First-principles data

Within MS2, Sb4SiSe2S6 (R3m) is found to have a conventional cell volume (hexagonal axes) of 1032 Å³ and a number of atoms in the cell of 39.
CrTiBr5 (Immm) was studied in r²SCAN, where its cell volume V equals 422.6 Å³ and its number of atoms in the cell equals 14.
Zr2CoPd3Ge3 (Amm2) was studied in GGA-PBEsol, where its volume of the conventional unit cell equals 283.2 Å³ and its number of formula units Z equals 2.
CsLiSO4 (P63) was studied in MACE-MPA-0 (machine-learned potential), where its volume of the unit cell (Z = 2) equals 238.7 Å³.
MoIrAl (Imma) was studied in GAM, where its unit-cell volume (Z = 4) equals 176.5 Å³.
BaGa2B2O7 (R32) was studied in HSE, where its unit-cell volume (hexagonal axes) equals 564.1 Å³ and its number of atoms in the cell equals 36.
magnesium orthotellurate (R-3) was studied in GGA-PBEsol, where its volume of the conventional unit cell (hexagonal axes, 60 atoms) equals 665.0 Å³.
K5CuSbAs (R3m) was studied in r²SCAN+D3(BJ)+SOC, where its volume of the unit cell (hexagonal axes) equals 773.3 Å³ and its number of atoms in the cell equals 24.